{"compound": "H6 Li1 Mg1 Pd1", "space_group": "F-43m", "method": "DFT (r2SCAN)", "unit cell volume (36 atoms) [Å³]": 283.3}
{"compound": "Re1 S2 Se2 W1", "space_group": "Pm", "method": "PBE+D3(BJ)", "unit cell volume (12 atoms) [Å³]": 220.4}
{"compound": "Cl1 F6 Li3", "space_group": "C2/m", "method": "hybrid DFT (HSE06)", "unit cell volume (Z = 2) [Å³]": 214.0}
{"compound": "Zr2TaNbGe2", "space_group": "Immm", "method": "DFT-PBEsol", "unit cell volume [Å³]": 217.8, "number of formula units Z": 2}
{"compound": "Ni2In-type MnNiGa", "method": "DFT (r2SCAN)", "unit cell volume [Å³]": 77.82, "number of formula units Z": 2, "volume per atom [Å³]": 12.97}
{"compound": "HfTi3Si4O16", "space_group": "P-4m2", "method": "DFT (r2SCAN)", "unit cell volume (24 atoms) [Å³]": 239.3}
{"compound": "Li1 O4 P1 V1", "space_group": "Cmcm", "method": "r2SCAN+U", "unit cell volume [Å³]": 282.5, "number of formula units Z": 4, "volume per atom [Å³]": 10.09}
{"compound": "CH4", "space_group": "I-43m", "method": "vdW-DF-C09", "unit cell volume [Å³]": 92.11, "number of formula units Z": 2}